Calculated properties

1. Po$_2$Se$_3$ in No. 12: r2SCAN+rVV10 resistivity times mean free path along worst axis 216 ×10⁻¹⁶ Ω m²
2. HfNi$_{15}$Zn$_4$ in No. 123: r2SCAN resistivity times mean free path along worst axis 36.8 ×10⁻¹⁶ Ω m², spin polarisation of current 23 %
3. BaLa5Zn4 in P4/mmm: r2SCAN resistivity times mean free path along worst axis 55.7 ×10⁻¹⁶ Ω m², spin polarisation of current -2 %
4. La$_3$Mg$_7$Ag$_4$ in No. 12: r2SCAN resistivity times mean free path along worst axis 32.7 ×10⁻¹⁶ Ω m²
5. Ti$_2$Ru in No. 139: r2SCAN resistivity times mean free path along worst axis 20.6 ×10⁻¹⁶ Ω m²
6. La$_2$YRhPd$_2$Sn$_3$ in No. 38: r2SCAN resistivity times mean free path along worst axis 39.7 ×10⁻¹⁶ Ω m²
7. HfTiZn in No. 107: r2SCAN resistivity times mean free path along worst axis 18.9 ×10⁻¹⁶ Ω m²
8. Ti$_2$Pd in No. 63: r2SCAN resistivity times mean free path along worst axis 36.1 ×10⁻¹⁶ Ω m²
9. Hf3Rh2PdGaAl2 in Amm2: r2SCAN resistivity times mean free path along worst axis 50.5 ×10⁻¹⁶ Ω m²
10. W$_7$Co$_6$ in No. 166: r2SCAN resistivity times mean free path along worst axis 25.9 ×10⁻¹⁶ Ω m²
11. La3ZnAl3Ge2 in P-62m: r2SCAN resistivity times mean free path along worst axis 53.8 ×10⁻¹⁶ Ω m²
12. MoIr5 in P-62m: r2SCAN resistivity times mean free path along worst axis 13.4 ×10⁻¹⁶ Ω m²
13. La$_2$AlSi$_2$ in No. 55: r2SCAN resistivity times mean free path along worst axis 42.6 ×10⁻¹⁶ Ω m²
14. NaSrZn$_2$F$_8$ in No. 82: r2SCAN resistivity times mean free path along worst axis 120 ×10⁻¹⁶ Ω m², spin polarisation of current -100 %
15. Fe$_5$Ga in No. 12: r2SCAN resistivity times mean free path along worst axis 11.1 ×10⁻¹⁶ Ω m², spin polarisation of current 63 %
16. Cr$_2$RuIr$_5$ in No. 38: r2SCAN resistivity times mean free path along worst axis 8.50 ×10⁻¹⁶ Ω m², spin polarisation of current 36 %
17. Co$_2$NiPtAl$_4$ in No. 166: r2SCAN resistivity times mean free path along worst axis 14.2 ×10⁻¹⁶ Ω m², spin polarisation of current 60 %
18. CaFeRuGe$_2$ in No. 119: r2SCAN resistivity times mean free path along worst axis 24.7 ×10⁻¹⁶ Ω m², spin polarisation of current 34 %
19. Ca$_8$Mg in No. 139: r2SCAN resistivity times mean free path along worst axis 20.4 ×10⁻¹⁶ Ω m²
20. CrPd$_3$ in No. 139: r2SCAN resistivity times mean free path along worst axis 12.0 ×10⁻¹⁶ Ω m²
21. Zr$_5$TaGe$_4$ in No. 83: r2SCAN resistivity times mean free path along worst axis 16.6 ×10⁻¹⁶ Ω m²
22. TaCo$_3$ in No. 139: r2SCAN resistivity times mean free path along worst axis 18.9 ×10⁻¹⁶ Ω m², spin polarisation of current 17 %
23. LaAu$_2$Zn$_6$ in No. 123: r2SCAN resistivity times mean free path along worst axis 24.7 ×10⁻¹⁶ Ω m²
24. AgBi$_2$RuO$_8$ in No. 65: r2SCAN resistivity times mean free path along worst axis 46.8 ×10⁻¹⁶ Ω m²